- orthorhombic EuTa2O6 (Pnma, No. 62): r2SCAN density 8.67 g cm⁻³, energy above the convex hull of competing phases -34 meV per atom, cohesive energy E_c 7.19 eV atom⁻¹
- trigonal Ba3Ti2TaO9 (P-3m1, No. 164): r2SCAN+U density 6.98 g cm⁻³
- tetragonal AgCu3O4 (P4_2/m, No. 84): r2SCAN+U density 6.90 g cm⁻³, energy above the convex hull of competing phases 43 meV per atom
- orthorhombic Ba5Pd4Cu4 (Pmma, No. 51): r2SCAN+rVV10 density 6.70 g cm⁻³, energy above the convex hull of competing phases 53 meV per atom, cohesive energy E_c 3.80 eV atom⁻¹, electronic density of states at the Fermi level N(E_F) 0.36 per eV per atom
- amorphous 38.1Nb2O5·25.4GeO2·25.4TiO2·11.2La2O3: r2SCAN+rVV10 (remark: a learned potential made the glass) density 4.634 g cm⁻³, Young's modulus 75.473 GPa, avg. CN of cations 5.712, average bond distance 2.052 angstrom, formation energy E_f -2.890 eV atom⁻¹
- Sr5Pd4S (Immm): r2SCAN density 5.39 g cm⁻³, energy above the convex hull of competing phases 35 meV per atom, cohesive energy E_c 3.78 eV atom⁻¹, electronic density of states at the Fermi level N(E_F) 0.12 per eV per atom
- orthorhombic LaPd3In6 (Pmmn, No. 59): r2SCAN density 8.62 g cm⁻³, energy above the convex hull of competing phases 8 meV per atom, cohesive energy E_c 3.69 eV atom⁻¹, electronic density of states at the Fermi level N(E_F) 0.35 per eV per atom
- monoclinic LiV3O8 (lithium trivanadate) (P2_1/m, No. 11): r2SCAN density 3.20 g cm⁻³, energy above the convex hull of competing phases 17 meV per atom, cohesive energy E_c 5.68 eV atom⁻¹